Computed values

r²SCAN+rVV10 predicts that Np₃KCs₂S₈ (R3m, no. 160) has a heat of formation of -1.62 eV atom⁻¹.
r²SCAN+D3(BJ) predicts that 1T-VTe₂ (P3̄m1, no. 164) has a magnetization M of 0.42 Bohr magnetons per atom.
HSE06 gives WV₁₅Mg₃₁CuO₇₂ (P3, no. 143) a calculated E_gap of 2.05 eV.
HSE06 gives SnTi₄SiC₂ (P6̄m2, no. 187) a cell volume per atom of 13.6 Å³ per atom.
HSE06 predicts that Cr₃Y₂O₁₂ (P1̄, no. 2) has a calculated E_gap of 3.30 eV.
r²SCAN with HSE06's shift gives amorphous Al60La40 oxide (remark: a learned potential made the glass) a RI at 633 nm of 1.844.
r²SCAN+U+rVV10 predicts that MoOF (P3m1, no. 156) has an O quadrupolar coupling magnitude of 3.91 MHz, a highest-frequency O NQR line of 1.17 MHz, a principal EFG component V_zz at the F site of -3.28 ×10²¹ V/m² and an asymmetry parameter η of the F EFG tensor of 0.00.
HSE06 with spin–orbit coupling gives electrons in Cu(NH3)2Br (C2/c) a thermoelectric power (TEP) at 600 K with doping of 1e+18 per cubic centimetre of -494 μV K⁻¹, a thermoelectric power (TEP) at 600 K with doping of 1e+19 per cubic centimetre of -299 μV K⁻¹ and a thermoelectric power (TEP) at 600 K with doping of 1e+20 per cubic centimetre of -124 μV K⁻¹.
r²SCAN+rVV10 gives TaIrRuSe₆ (Pmn2₁, no. 31) a calculated E_gap of 0.29 eV.
r²SCAN gives Au₄Ag₃Cu (I4/mmm, no. 139) a principal EFG component V_zz at the Cu site of -0.84 ×10²¹ V/m², an asymmetry parameter η of the Cu EFG tensor of 0.00, a Cu quadrupolar coupling magnitude of 4.49 MHz and a highest-frequency Cu NQR line of 2.24 MHz.
PBEsol predicts that AgRh₂Zr (P4/mmm, no. 123) has a frequency of the lowest Γ-point optical mode (negative values denote imaginary frequencies) of 126.3 1/cm.
r²SCAN+rVV10 gives SnGa₄Ba₄Se₁₂ (P4̄2₁c, no. 114) (at a temperature of 300 K) a median heat-carrier MFP of 19 nm, a median group velocity of heat-carrying phonons of 1.5 km s⁻¹ and a median phonon lifetime (heat-carrying modes) of 12 ps.